Calculated properties

PBEsol+DMFT at 600 K with a fixed double counting run on tetragonal Ti6CN2 (P42/mnm) finished: smaller of the magnetic-ion shares of the valence and conduction band edge states in DMFT, taken as 0 when no gap exists or a wide band sets it = 0.00 %, electronic heat capacity coefficient by DMFT = 11.7 mJ/(mol K²)
r2SCAN+U run on rhombohedral Ba3Mn2O8 (R-3m) finished: vib. entropy (50 K) = 40 J/(mol K), vib. entropy (100 K) = 117 J/(mol K), vib. entropy (200 K) = 246 J/(mol K), vib. entropy (298 K) = 341 J/(mol K), vib. entropy (600 K) = 538 J/(mol K), vib. entropy (1000 K) = 697 J/(mol K)